First-principles data

Calculations on FePtNi (P3m1) with DFT-PBEsol (remark: another spin order may be lower) yield a total magnetic moment of 3.66 μB/formula unit.
Calculations on TiCo2 (Pnma) with DFT-r2SCAN (remark: doubtful; another spin order may be lower) yield a total magnetic moment of 1.32 μB/formula unit.
With DFT-r2SCAN, we obtain for Pb2CrReO6 (Fm-3m) (remark: doubtful; another spin order may be lower) a total magnetic moment of 1.00 μB/formula unit.
Calculations on Li2Sr2H5Cl (P4mm) with DFT-r2SCAN yield a total magnetic moment of 0.00 μB/formula unit.
With WC, we obtain for Ba6FeCoC8 (P-1) (remark: another spin order may be lower) a total magnetic moment of 1.24 μB/formula unit.
Calculations on RhMnNi2Se8 (C2/m) with DFT-PBEsol (remark: not the ground state) yield a total magnetic moment of 2.70 μB/formula unit.
With DFT-HSE06, we obtain for LiIn2PSe2 (I-4m2) a total magnetic moment of 0.00 μB/formula unit.
Calculations on Y4NiGa3 (Pmm2) with DFT-r2SCAN yield a total magnetic moment of 0.36 μB/formula unit.
With r2SCAN+rVV10, we obtain for sulfur trioxide (Pna2_1) a total magnetic moment of 0.00 μB/formula unit.
With DFT-PBE, we obtain for Ba2Mn2Sb3Bi (I4mm) a total magnetic moment of 0.00 μB/formula unit.
With r2SCAN+rVV10, we obtain for Cu3TeSe4 (Cmmm) a total magnetic moment of 0.00 μB/formula unit.
With DFT-r2SCAN, we obtain for manganese tantalate (P4_2/mnm) a total magnetic moment of 0.00 μB/formula unit.